r²SCAN with HSE06 band edges gives the point defect Al$_{Zn}$ in Sn$_{2}$Zn$_{2}$As$_{3}$N (C2) (remark: further charges may be stable) a transition level above valence band (+1/0) of 0.28 eV and a transition level below conduction band (+1/0) of 0.00 eV.
r²SCAN+rVV10 with HSE06 band edges gives the point defect Cl$_{i}$ in PtRb$_{2}$Cl$_{6}$ (Fm$\bar{3}$m) a transition level above valence band (+1/-1) of 1.64 eV and a transition level below conduction band (+1/-1) of 1.52 eV.
DD-RSH-CAM predicts that N vacancy in BaSi2O2N2 (Pbcn) has a transition level above valence band (0/-1) of 4.91 eV and a transition level below conduction band (0/-1) of 0.88 eV.
r²SCAN with HSE06 band edges predicts that the point defect Li$_{Be}$ in Be$_{2}$ZnSe$_{3}$ (Cc) (Wyck. 4a, frac. coords. 0.0 0.25 0.5) has a transition level above valence band (0/-1) of 0.10 eV and a transition level below conduction band (0/-1) of 3.43 eV.
HSE06 gives Mg on Te's site in Mg3TeO6 (R-3) (site 3a at 0 0 0) a transition level above valence band (-3/-4) of 3.78 eV and a transition level below conduction band (-3/-4) of 1.32 eV.
r²SCAN+rVV10 with HSE06 band edges predicts that Ho on Ag's site in K2AgAs3Se6 (P21/c) (remark: further charges may be stable; 4f levels left out) has a transition level above valence band (+2/0) of 0.72 eV and a transition level below conduction band (+2/0) of 1.41 eV.
r²SCAN with HSE06 band edges predicts that the point defect Li$_{Sr}$ in Al$_{3}$Sr$_{3}$Ge$_{2}$SbO$_{14}$ (P321) (remark: further charges may be stable) has a transition level above valence band (0/-1) of 1.71 eV and a transition level below conduction band (0/-1) of 3.76 eV.
r²SCAN with HSE06 band edges gives the point defect V$_{O}$ in Zn$_{2}$MgO$_{3}$ (Imm2) (4d site at (0, 0.17, 0.75)) (remark: further charges may be stable) a transition level above valence band (+2/0) of 1.71 eV and a transition level below conduction band (+2/0) of 1.49 eV.